DFT results

With r2SCAN meta-GGA, we obtain for Y8Ge5Se in I-4 a mean net atomic charge of Y from Bader analysis of 1.57 e, a mean net atomic charge of Ge from Bader analysis of -2.20 e and a mean net atomic charge of Se from Bader analysis of -1.59 e.
Calculations on Y3PtAl5 in P-62m with r2SCAN meta-GGA yield a minimum platinum–aluminum bond distance d_min of 2.71 Å, a shortest Al–Al distance of 2.77 Å and a minimum yttrium–platinum bond distance d_min of 2.91 Å.
With HSE06+SOC, we obtain for the Hg0.125Zn0.5Cd0.375S–AlAs heterointerface, pseudomorphic on GaAs(110) a band offset VBM(Hg0.125Zn0.5Cd0.375S) − VBM(AlAs) of -0.979 eV, a computed band gap of Hg0.125Zn0.5Cd0.375S of 2.255 eV and a computed band gap of AlAs of 1.969 eV.
With r2SCAN meta-GGA, we obtain for YFe3 in R-3m a slope of ln(magnetic moment) vs. ln(volume) of 0.75 and a bulk modulus B of 106 GPa.
With r2SCAN meta-GGA, we obtain for VMo2Rh3 in Cmmm a vanadium 3d density of states at the Fermi energy per eV per vanadium atom of 0.98, a molybdenum 4d density of states at the Fermi energy per eV per molybdenum atom of 0.67 and a rhodium 4d density of states at the Fermi energy per eV per rhodium atom of 0.35.
Calculations on Mn7SiO12 in I41/acd with r2SCAN+U yield an EFG Vzz (Si) of -0.22 ×10²¹ V/m² and a ηQ(Si) of 0.00.
With r2SCAN meta-GGA, we obtain for SrPuO5 in C2/c an effective hole mass along the crystallographic c axis of 0.85 mₑ, a hole eff. mass (b direction) of 2.2 mₑ and an effective hole mass mh along the reciprocal axis a* of 11 mₑ.
Calculations on KTlGeF6 in P312 with r2SCAN meta-GGA yield an energy above the hull (EAH) of 57 meV atom⁻¹, an energy of cohesion of 4.02 eV/atom, a mass density of 4.25 g cm⁻³ and an energy of formation including the spin-orbit interaction of -2.651 eV/atom.
Calculations on K3PmY2S6 in C2/m with HSE06 hybrid DFT (remark: 4f levels left out) yield a computed band gap of 3.23 eV.
With r2SCAN+rVV10, we obtain for amorphous 60.2In2O3·30.5SnO2·9.3Al2O3 (remark: a learned potential made the glass) a harmonic vibrational heat capacity per unit mass at 500 K of 0.443 J g⁻¹ K⁻¹ and a harmonic vibrational heat capacity per unit mass at 600 K of 0.457 J g⁻¹ K⁻¹.
Calculations on the P4/mmm Ba2Nb5O9(001)/R-3m RbTmS2(0001) interface with r2SCAN+rVV10 yield a shortest interfacial contact distance of 2.84 Å and an interfacial dipole shift of 1.03 eV.
Calculations on La2PSe in R-3m with r2SCAN+rVV10 yield an imaginary part of the interband dielectric function at 0.5 eV of 6.4, an imaginary part of the interband dielectric function at 0.75 eV of 5.0, an imaginary part of the interband dielectric function at 1 eV of 1.9, an imaginary part of the interband dielectric function at 1.25 eV of 0.86, an imaginary part of the interband dielectric function at 1.5 eV of 0.52 and an imaginary part of the interband dielectric function at 2 eV of 0.76.